First-principles data

1. Y4RhIn in C2/c, no. 15: r²SCAN unit cell volume 667.9 Å³, number of atoms in the cell 24, volume per atom 27.83 Å³
2. CaCO3 in P-1: r²SCAN unit cell volume (Z = 2) 119.9 Å³
3. LiCrSe2 in Fd-3m: PBE unit cell volume (64 atoms) 1187 Å³
4. BiMg2CrO6 in Cmcm: r2SCAN+U unit cell volume (Z = 4) 528.0 Å³, volume per atom 13.20 Å³
5. ZrNbSn2Te4Se4 in Pm: r2SCAN+D3(BJ) unit cell volume (Z = 1) 346.4 Å³, volume per atom 28.86 Å³
6. Rb2Na2ThS4 in C2/m: r2SCAN+rVV10 unit cell volume (Z = 2) 501.3 Å³
7. Ta2RuAu in P4/nmm, no. 129: r²SCAN unit cell volume (80 atoms) 1342 Å³
8. NaBaO(OH) in P21, no. 4: r2SCAN+rVV10 unit cell volume 147.3 Å³, number of atoms in the cell 10, volume per atom 14.73 Å³
9. BaZn4Se5 in P-4m2, no. 115: r2SCAN+rVV10 unit cell volume 240.1 Å³, number of formula units Z 1
10. Cd4SnSe5 in I4/mmm, no. 139: PBEsol unit cell volume (20 atoms) 460.1 Å³
11. Cs2LiInBr6 in I4/mmm: PBEsol unit cell volume (20 atoms) 644.7 Å³, volume per atom 32.24 Å³
12. Tl2Ni3CoS6 in P-3m1, no. 164: r²SCAN unit cell volume (12 atoms) 218.5 Å³, volume per atom 18.21 Å³